Calculated properties

| formula | space group | functional | remark | total spin moment [μB/formula unit] |
|---|---|---|---|---|
| GeTe | Cmc21 | r2SCAN+rVV10 | - | 0.00 |
| Cs$_{5}$Cd$_{4}$As$_{2}$Te$_{2}$I$_{3}$ | Pmmm | r2SCAN+rVV10 | - | 0.00 |
| vanadium niobium carbide VNbC$_{2}$ | P$\bar{6}$m2 | RPBE | another spin order may be lower | 0.61 |
| lithium zinc thallium phosphide Li$_{2}$Zn$_{2}$TlP$_{3}$ | Imm2 | DFT (r2SCAN) | - | 0.00 |
| Th2Cu | I4/mcm | DFT-PBE | - | 0.00 |
| SrGeSeS | P21/c | r2SCAN+rVV10 | - | 0.00 |
| manganese ditelluride (MnTe$_{2}$) | P$\bar{3}$m1 | hybrid DFT (HSE06) | - | 3.14 |
| Mn4RhCo3 | I4/mmm | AM05 | - | 16.11 |
| Gd3O(CO3)3(OH) | R3 | hybrid DFT (HSE06) | the magnetic order is undecided | 7.00 |
| caesium iodide (CsI) | Cmcm | DFT-PBE | - | 0.00 |
| intermetallic Ti$_{4}$V$_{5}$ | I4/mmm | DFT-PBEsol | - | 0.00 |
| potassium scandium telluride KScTe$_{2}$ | Fd$\bar{3}$m | r2SCAN+rVV10 | - | 0.00 |